| Crystal | Space group | Case | Theory | Result |
|---|---|---|---|---|
| AsBaFe2P | I4mm | -1.5% uniaxial strain along [100] | PBEsol+DMFT | linear specific heat coefficient γ 9.660 mJ/(mol K²) |
| P-gold monobromide (AuBr) | - | - | r2SCAN+rVV10 | molar heat capacity at constant volume at 50 K 29.4 J/(mol K); molar heat capacity at constant volume at 100 K 40.8 J/(mol K); molar heat capacity at constant volume at 200 K 47.0 J/(mol K); molar heat capacity at constant volume at 298 K 48.6 J/(mol K); molar heat capacity at constant volume at 600 K 49.6 J/(mol K); molar heat capacity at constant volume at 1000 K 49.8 J/(mol K) |
| Al7Ru5Sc6 | P63/mcm | - | DFT-r2SCAN | E_above_hull 0.0 meV per atom; atomization energy per atom 5.20 eV/atom; density of states at the Fermi level 0.74 per eV per atom; unenhanced Sommerfeld coefficient γ 31.5 mJ/(mol K²); mass per unit volume 5.31 g cm⁻³ |
| AuN3Ti4 | P63/mmc | - | DFT-r2SCAN | E_above_hull 23 meV per atom; atomization energy per atom 6.15 eV/atom; density of states at the Fermi level 0.34 per eV per atom; unenhanced Sommerfeld coefficient γ 6.32 mJ/(mol K²); mass per unit volume 7.85 g cm⁻³; formation energy E_f calculated with spin–orbit coupling (SOC) -1.595 eV/atom |
| MgPdAu6 | Fmmm | - | DFT-r2SCAN | E_above_hull 19 meV per atom; atomization energy per atom 3.54 eV/atom; density of states at the Fermi level 0.30 per eV per atom; unenhanced Sommerfeld coefficient γ 5.60 mJ/(mol K²); mass per unit volume 15.98 g cm⁻³; formation energy E_f calculated with spin–orbit coupling (SOC) -0.253 eV/atom |
| P4Pb3 | P-43m | - | DFT-r2SCAN | lowest optical-branch frequency at the BZ center (negative for an imaginary mode) 51.01 cm^-1; coefficient of linear expansion at 300 K averaged over the three principal axes 4.496 ppm/K; macroscopic Grüneisen parameter at 300 K 0.338; constant-pressure heat capacity (Cp) at 300 K 163.17 J/(mol K); entropy S at T = 298.15 K 263.76 J/(mol K) |
| Ca2ZnAl | P4/mmm | - | DFT-r2SCAN | E_above_hull 65 meV per atom; atomization energy per atom 2.53 eV/atom; density of states at the Fermi level 0.53 per eV per atom; unenhanced Sommerfeld coefficient γ 5.04 mJ/(mol K²); mass per unit volume 2.86 g cm⁻³ |
| Au3Ba2In5 | Ibam | - | DFT-r2SCAN | E_above_hull 12 meV per atom; atomization energy per atom 3.26 eV/atom; density of states at the Fermi level 0.50 per eV per atom; unenhanced Sommerfeld coefficient γ 11.8 mJ/(mol K²); mass per unit volume 8.83 g cm⁻³; formation energy E_f calculated with spin–orbit coupling (SOC) -0.634 eV/atom |
| Au2Sb2Sr3 | C2/m | - | r2SCAN+rVV10 | E_above_hull 79 meV per atom; atomization energy per atom 3.68 eV/atom; density of states at the Fermi level 0.43 per eV per atom; unenhanced Sommerfeld coefficient γ 7.14 mJ/(mol K²); mass per unit volume 7.15 g cm⁻³; formation energy E_f calculated with spin–orbit coupling (SOC) -0.963 eV/atom |
| Ru2Ta3V | P4/mmm | - | DFT-r2SCAN | E_above_hull 31 meV per atom; atomization energy per atom 7.22 eV/atom; density of states at the Fermi level 0.46 per eV per atom; unenhanced Sommerfeld coefficient γ 6.48 mJ/(mol K²); mass per unit volume 14.1 g cm⁻³; formation energy E_f calculated with spin–orbit coupling (SOC) -0.372 eV/atom |
| Ga4Ge2RuY2 | I4/mmm | - | DFT-r2SCAN | E_above_hull 13 meV per atom; atomization energy per atom 4.37 eV/atom; density of states at the Fermi level 0.38 per eV per atom; unenhanced Sommerfeld coefficient γ 8.01 mJ/(mol K²); mass per unit volume 6.69 g cm⁻³ |
| InO12P3Zr2 | R-3c | - | DFT-r2SCAN | vib. entropy (50 K) 49 J/(mol K); vib. entropy (100 K) 121 J/(mol K); vib. entropy (200 K) 254 J/(mol K); vib. entropy (298 K) 362 J/(mol K); vib. entropy (600 K) 607 J/(mol K); vib. entropy (1000 K) 815 J/(mol K) |